Calculated properties

CaGeSi (space group R-3m) / DFT-r2SCAN / 11 component of the elastic stiffness tensor in Voigt notation: 127 GPa / 12 component of the elastic stiffness tensor in Voigt notation: 50.3 GPa / 13 component of the elastic stiffness tensor in Voigt notation: 30.6 GPa / 33 component of the elastic stiffness tensor in Voigt notation: 94.3 GPa / 44 component of the elastic stiffness tensor in Voigt notation: 45.2 GPa / 14 component of the elastic stiffness tensor in Voigt notation: 13.2 GPa
CaPt5As (space group R-3, No. 148) / DFT-r2SCAN / orbital-resolved DOS at E_F for Ca 3d (eV⁻¹ per Ca atom): 0.14 / orbital-resolved DOS at E_F for Pt 5d (eV⁻¹ per Pt atom): 0.57 / orbital-resolved DOS at E_F for As 4s (eV⁻¹ per As atom): 0.057 / orbital-resolved DOS at E_F for As 4p (eV⁻¹ per As atom): 0.31
Y5MgIn6 (space group Immm, No. 71) / DFT-r2SCAN / intensity reflection coefficient at 450 nm: 57 % / intensity reflection coefficient at 550 nm: 56 % / intensity reflection coefficient at 633 nm: 53 % / intensity reflection coefficient at 650 nm: 53 %
iron monoaluminide (FeAl) (space group Imma, No. 74) / DFT-PBEsol / frequency of the lowest Γ-point optical mode (negative values denote imaginary frequencies): 175.5 cm^-1
tetragonal dimagnesium titanate, aluminum on the titanium site / r²SCAN with HSE06 band edges / (+1/0) charge transition level above the VBM: 0.96 eV / (+1/0) charge transition level below the CBM: 4.28 eV / (0/-1) charge transition level above the VBM: 1.20 eV / (0/-1) charge transition level below the CBM: 4.03 eV
zincblende boron nitride, complex of carbon on the boron site and magnesium on the boron site / DFT-r2SCAN / (+1/0) charge transition level above the VBM: -0.10 eV / (0/-2) charge transition level above the VBM: 4.89 eV
GaCrGeO6 (space group P4_2nm, No. 102) / r²SCAN+U / rms thermal displacement of Ga atoms parallel to c at 298 K: 0.054 Å / √⟨u_⊥c²⟩ of Ga at 298 K: 0.065 Å / rms thermal displacement of Cr atoms parallel to c at 298 K: 0.050 Å / √⟨u_⊥c²⟩ of Cr at 298 K: 0.062 Å / rms thermal displacement of Ge atoms parallel to c at 298 K: 0.052 Å / √⟨u_⊥c²⟩ of Ge at 298 K: 0.060 Å
Ac2SnO2 (space group I4/mmm, No. 139) / r²SCAN+rVV10 / electron occupation of the 6d subshell per actinium atom: 1.3 / VBM-referenced center of mass of the occupied Ac 6d partial DOS: -3.32 eV / electron occupation of the 5f subshell per actinium atom: 0.4 / VBM-referenced center of mass of the occupied Ac 5f partial DOS: -2.95 eV / electron occupation of the 5s subshell per tin atom: 1.5 / VBM-referenced center of mass of the occupied Sn 5s partial DOS: -6.34 eV
BaCuP2O7 (space group P-1) / r²SCAN+U / ⟨V_Bader⟩(Ba): 23.6 Å^3 / ⟨V_Bader⟩(Cu): 10.3 Å^3 / ⟨V_Bader⟩(P): 2.8 Å^3 / ⟨V_Bader⟩(O): 14.7 Å^3
TaTe3 (space group Cmcm, No. 63) / r²SCAN+rVV10 / optical dielectric constant (real part, 633 nm): 12 / Im(ε) at 633 nm: 14
Sr2CuCl6 (space group P21/c) / r²SCAN+SOC / orbital moment per Cu atom for M ∥ [0.41 0 1]: 0.019 μB / orbital moment per Cu atom for M ∥ [1 0 0.21]: 0.042 μB
Li3AuS2 (space group Ibam, No. 72) / DFT-r2SCAN / position of the strongest infrared absorption band: 331 cm^-1 / highest infrared intensity among the vibrational modes: 670 km/mol / sum of IR intensities: 2272 km/mol / highest polar LO phonon frequency: 428 cm^-1
ReO3-type aluminium trifluoride(110) slab, terminated by a half-occupied layer of F, with AlF beneath, from the bulk band edges / DFT-r2SCAN / surface electron affinity (EA): 4.3 eV
BaMg2Bi2 (space group Fddd, No. 70) / r²SCAN+rVV10 / effective mass of electrons: 0.30 m_0
KCu3Te2 (space group C2/m), electrons / HSE06+SOC / Seebeck coefficient (1e+18 cm⁻³ doping, 900 K): -596 μV/K / Seebeck coefficient (1e+19 cm⁻³ doping, 900 K): -403 μV/K / Seebeck coefficient (1e+20 cm⁻³ doping, 900 K): -230 μV/K / Seebeck coefficient (1e+21 cm⁻³ doping, 900 K): -78 μV/K
MgMnV2O6 (space group Cm, No. 8) / r²SCAN+U / effective mass of electrons: 8.20 m_0